First-principles data

At the PBEsol level, BaAu₂Ga (space group R3̄m) shows a volume of the conventional unit cell (hexagonal axes, Z = 3) of 298.7 Å³.

At the MACE-MPA-0 (machine-learned potential) level, Zr2Ta2NbFe (space group C2/m) shows a volume of the conventional unit cell of 222.8 Å³ and a number of atoms in the cell of 12.

According to r2SCAN, Li8Cu3Sb4 (space group P-43m) has a volume of the conventional unit cell of 248.2 Å³ and a number of atoms in the cell of 15.

At the PBE level, BaCoSi (space group P2₁/c) shows a volume of the conventional unit cell (24 atoms) of 602.9 Å³.